DFT results

[r²SCAN] Li2SnSe2Cl2 (space group #166): unit cell volume (hexagonal axes, 21 atoms) = 541.6 Å³
[r²SCAN+D3(BJ)] HgZnBiI (space group P3m1): unit cell volume (Z = 1) = 141.3 Å³
[r²SCAN] RbDyO2 (space group R-3m): unit cell volume (hexagonal axes) = 204.5 Å³, number of atoms in the cell = 12
[SevenNet-l3i5 (machine-learned potential)] Pd5NiGe3 (space group #38): unit cell volume = 269.3 Å³, number of formula units Z = 2
[PET-OMat-S (machine-learned potential)] NaInTe2 (space group #140): unit cell volume (Z = 4) = 517.3 Å³
[r²SCAN+rVV10] C26H24CuN6O6 (space group #2): unit cell volume (63 atoms) = 599.8 Å³
[PBE] AgBaYTe3 (space group Cmcm): unit cell volume (24 atoms) = 789.1 Å³
[PET-OMat-S (machine-learned potential)] defect chalcopyrite HgGa2S4: unit cell volume = 331.9 Å³, number of atoms in the cell = 14
[r²SCAN+rVV10] Co2ZrSe3 (space group P21/m): unit cell volume = 509.5 Å³, number of atoms in the cell = 24
[r²SCAN] VNi (space group #129): unit cell volume = 47.18 Å³, number of formula units Z = 2
[r²SCAN] PtN2 (space group Pa-3): unit cell volume = 112.0 Å³, number of formula units Z = 4, volume per atom = 9.330 Å³
[rVV10] C2N2S (space group Cmce): unit cell volume = 759.6 Å³, number of atoms in the cell = 40, volume per atom = 18.99 Å³